Computed values

r2SCAN+U predicts that Li6Fe2O7 (P-1) has a total magnetic moment per atom of 0.00 μ_B/atom.
r²SCAN predicts that monoclinic Au₄Y₃Gd (Pm) has a total magnetic moment per atom of 0.00 μ_B/atom.
GGA-PBEsol gives tetragonal IrNi₅Co₂ (I4/mmm) a total magnetic moment per atom of 0.95 μ_B/atom.
r²SCAN predicts that cubic In₂RhLi (Fm3̄m) has a total magnetic moment per atom of 0.00 μ_B/atom.